DFT results

GdCu5 (F-43m)
functional: r2SCAN meta-GGA
E above hull: 26 meV atom⁻¹
cohesion energy: 4.06 eV/atom
electronic density of states at the Fermi level N(E_F): 0.46 per eV per atom
γ_bare: 6.60 mJ/(mol K²)
ρ: 9.19 g cm⁻³

Pt2Se3V (P21/m)
functional: r2SCAN+rVV10
E above hull: 258 meV atom⁻¹
cohesion energy: 4.59 eV/atom
electronic density of states at the Fermi level N(E_F): 0.48 per eV per atom
γ_bare: 6.78 mJ/(mol K²)
ρ: 9.00 g cm⁻³
formation energy with SOC: -0.364 eV/atom

AuBa2Ga4Pd3 (P-4m2)
functional: r2SCAN meta-GGA
E above hull: 56 meV atom⁻¹
cohesion energy: 3.78 eV/atom
electronic density of states at the Fermi level N(E_F): 0.52 per eV per atom
γ_bare: 12.1 mJ/(mol K²)
ρ: 8.20 g cm⁻³
formation energy with SOC: -0.671 eV/atom

Sc2Mg3Pd4 (P-3m1)
functional: r2SCAN meta-GGA
E above hull: 40 meV atom⁻¹
cohesion energy: 4.00 eV/atom
electronic density of states at the Fermi level N(E_F): 0.54 per eV per atom
γ_bare: 11.43 mJ/(mol K²)
ρ: 6.27 g cm⁻³

CCeN4U4 (R-3m)
functional: r2SCAN meta-GGA
E above hull: 17 meV atom⁻¹
cohesion energy: 6.56 eV/atom
electronic density of states at the Fermi level N(E_F): 0.91 per eV per atom
γ_bare: 21.5 mJ/(mol K²)
ρ: 12.64 g cm⁻³
formation energy with SOC: -1.344 eV/atom

Nb5Fe6Al (Immm)
functional: r2SCAN meta-GGA
E above hull: 102 meV atom⁻¹
cohesion energy: 5.33 eV/atom
electronic density of states at the Fermi level N(E_F): 0.71 per eV per atom
γ_bare: 20.0 mJ/(mol K²)
ρ: 8.09 g cm⁻³

CoGeZr (P-62m)
functional: r2SCAN meta-GGA
E above hull: 12 meV atom⁻¹
cohesion energy: 5.44 eV/atom
electronic density of states at the Fermi level N(E_F): 0.37 per eV per atom
γ_bare: 2.61 mJ/(mol K²)
ρ: 7.88 g cm⁻³

C6H8FeN10O2S2 (C2/c)
functional: r2SCAN+rVV10
E above hull: 338 meV atom⁻¹
cohesion energy: 4.52 eV/atom
electronic density of states at the Fermi level N(E_F): 0.10 per eV per atom
γ_bare: 7.0 mJ/(mol K²)
ρ: 1.78 g cm⁻³